DFT results

| crystal | symmetry | case | functional | remark | result |
|---|---|---|---|---|---|
| ZrRuIrZn | Pmmm | - | DFT-r2SCAN | - | G 74.9 GPa; elastic modulus (E) 200 GPa; negative ratio of transverse to axial strain 0.34; ρ_calc 12.2 g cm⁻³; bulk modulus 206 GPa; A_U 1.2 |
| Ag₄TeS₄ | I4/m | - | DFT-r2SCAN | - | real permittivity ε′ at 633 nm 6.8; ε_2 at 633 nm 2.5 |
| InTl₂I₅ | Cm | - | r2SCAN+rVV10 | - | I 5p orbital occupancy per atom 5.2; band center ε_5p − E_VBM of occupied I states -1.33 eV |
| PaF5 | I4/m | - | r2SCAN+rVV10 | - | energy offset of the second conduction band from the first 0.33 eV; valence-band hole effective mass 5.3 m₀; hole DOS effective mass 8.2 m₀; N_v at 300 K 5.8e+20 cm⁻³; energy spacing of the two uppermost valence bands 0.00 eV |
| Co₂TaB₂ | I4/mmm | - | DFT-r2SCAN | - | G 202 GPa; elastic modulus (E) 500 GPa; negative ratio of transverse to axial strain 0.24; ρ_calc 11.2 g cm⁻³; bulk modulus 316 GPa; A_U 0.19 |
| BePH | C2/m | - | r2SCAN+rVV10 shifted to the HSE06 gap | - | n (E ∥ c, λ = 589 nm) 2.45; refractive index along the a axis at 589 nm 2.79; refractive index at 589 nm for light polarized along b 2.82 |
| FeCsF₆ | R3̄m | in the unit cell of CsOsF₆ | DFT-HSE06 | without LO-TO splitting | highest phonon wavenumber at q = 0 (without LO–TO splitting) 683 cm-1 |
| Ta₂AlTe₄ | P2₁/c | - | r2SCAN+rVV10 | - | G 26.9 GPa; elastic modulus (E) 66.1 GPa; negative ratio of transverse to axial strain 0.23; ρ_calc 8.07 g cm⁻³; bulk modulus 30.1 GPa; A_U 6.5 |
| B2 RhFe | - | - | DFT-r2SCAN | - | B_0 215 GPa |
| AlGaNiLa | R3m | - | DFT-r2SCAN | - | calculated energy band gap 0.00 eV |
| Ga₂SiTe | I4̄2d | - | r2SCAN+rVV10 | - | mean force-constant self-term for Ga 131 N/m; mean force-constant self-term for Si 191 N/m; mean force-constant self-term for Te 115 N/m |
| SnPb₃S₄ | Cmmm | - | SCAN | doubtful: it includes the strain energy of another functional's geometry | energy measured from that of the C2/m ordering with an unlike-pair fraction of 42% 0.450 meV atom⁻¹ |